At the HSE06 level, zinc-blende beryllium telluride shows a cell volume (8 atoms) of 178.9 Å³. At the MS2 level, tetragonal OsAl2 (I4/mmm) shows a cell volume (6 atoms) of 82.50 Å³. According to PBE, tetragonal MnFeNi6 (P4/mmm) has a cell volume of 90.04 Å³ and a number of atoms in the cell of 8. According to r²SCAN+rVV10, rhombohedral Li2TlAsBr6 (R-3) has a cell volume (hexagonal axes, Z = 3) of 898.2 Å³. According to LDA, triclinic Cu2GaAlSeS3 (P1) has a cell volume of 147.9 Å³ and a number of formula units Z of 1. At the HSE06+D3 level, trigonal ZrS2O6 (P-3m1) (remark: doubtful: it relaxed to a cell whose proportions differ from the given one's by over 8%) shows a cell volume of 139.8 Å³ and a number of atoms in the cell of 9. At the PET-OMat-S (machine-learned potential) level, orthorhombic AgCNTe (Pnnm) shows a cell volume (16 atoms) of 458.1 Å³ and a volume per atom of 28.63 Å³. According to r²SCAN+rVV10, orthorhombic TlS (thallium monosulfide) (Cmce) has a cell volume (Z = 8) of 416.3 Å³. According to rVV10, monoclinic Sb4O2S2TeSe (Cm) has a cell volume of 497.8 Å³, a number of formula units Z of 2 and a volume per atom of 24.89 Å³. At the PBEsol level, Li2AlBZrO6 (R3m) shows a cell volume (hexagonal axes, Z = 3) of 410.5 Å³. According to r²SCANh, triclinic Mg15BeGe8Si8N32 (P1) has a cell volume of 697.0 Å³, a number of atoms in the cell of 64 and a volume per atom of 10.89 Å³. According to PBEsol, trigonal AlAu2Cu9 (P-3m1) has a cell volume (Z = 1) of 151.1 Å³. At the EAM (force field) level, trigonal NiCuAl4 (P3m1) (remark: doubtful: it relaxed to a cell whose proportions differ from the given one's by over 8%) shows a cell volume of 90.20 Å³ and a number of atoms in the cell of 6. According to r²SCAN, tetragonal Ni2Pt8Cu3Zn2Al (P4/mmm) has a cell volume (16 atoms) of 218.1 Å³. According to r²SCAN, CuAu-ordered copper gallium sulfide has a cell volume (Z = 1) of 74.26 Å³. At the PBEsol level, CdZn4S4Se (R3m) shows a cell volume (hexagonal axes) of 627.5 Å³, a number of formula units Z of 3 and a volume per atom of 20.92 Å³. According to PBEsol, orthorhombic IrNi5CuAu (Immm) has a cell volume of 190.0 Å³, a number of formula units Z of 2 and a volume per atom of 11.87 Å³. According to MS-PBEl, orthorhombic TiW (Cmmm) has a cell volume of 63.78 Å³, a number of atoms in the cell of 4 and a volume per atom of 15.94 Å³. At the r²SCAN level, NaSr2Ge3O8(OH) (P-1) shows a cell volume of 456.3 Å³, a number of formula units Z of 2 and a volume per atom of 14.26 Å³. According to EAM (force field), monoclinic Pt3Cu5 (P2/m) has a cell volume (8 atoms) of 98.71 Å³. According to r²SCAN+rVV10, rhombohedral UH2Cl2 (R-3m) has a cell volume (hexagonal axes, 15 atoms) of 242.1 Å³. According to GFN1-xTB (tight binding), monoclinic ordered In0.75Al0.25N (Pm) has a cell volume (8 atoms) of 128.4 Å³. At the r²SCAN+rVV10 level, triclinic Cs2NiTe2S (P1) shows a cell volume of 409.3 Å³ and a number of formula units Z of 2. According to r²SCAN+rVV10, monoclinic GeIrSe (P2_1) has a cell volume of 214.3 Å³ and a number of atoms in the cell of 12.